* LiTlZn2S4 [I-4]: r2SCAN with spin-orbit coupling r²SCAN valence-band split-off gap Δso 0.068 eV, r2SCAN spin splitting at the valence band maximum 0.000 meV, Rashba parameter at the VBM (r2SCAN) 0.06 eV Å, r²SCAN spin-splitting energy ΔE at the CBM 0.000 meV, CBM Rashba splitting parameter calculated with r²SCAN 0.01 eV Å